First-principles data

Crystal  Space group  System  Theory  Harmonic heat capacity at 298 K by PBEsol [J/(mol K)]
HfAuAl  P-62m  element: Au  PBEsol, harmonic, at constant volume  70.5
AuScSi  F-43m  element: Au  PBEsol, harmonic, at constant volume  68.4
BaNbO3F  Cmc21  -  PBEsol, harmonic, at constant volume  121.8
BBe2ClO5  C2  -  PBEsol, harmonic, at constant volume  130.5
O4ThTi  I41/a  -  PBEsol, harmonic, at constant volume  117.0
HfOs  Pm-3m  -  PBEsol, harmonic, at constant volume  47.8
Zr6OsBi2  P-62m  element: Os  PBEsol, harmonic, at constant volume  216.0
ClNO4Si3  Cm  -  PBEsol, harmonic, at constant volume  140.4
BaBe2N2  I4/mcm  -  PBEsol, harmonic, at constant volume  80.5
B2K2O6Ti  R-3m  -  PBEsol, harmonic, at constant volume  187
calcium nickel nitride (CaNiN)  P4/mmm  -  PBEsol, harmonic, at constant volume  60.3
YCoAl5  P4/mmm  element: Al  PBEsol, harmonic, at constant volume  155.4
half-Heusler GeIrTa  -  element: Ge  PBEsol, harmonic, at constant volume  70.5
CsCl-type ruthenium aluminide (RuAl)  -  element: Ru  PBEsol, harmonic, at constant volume  44.2
B10N2Zr7  R-3m  -  PBEsol, harmonic, at constant volume  315
ordered K0.5Na0.5N3  C2/m  -  PBEsol, harmonic, at constant volume  72.4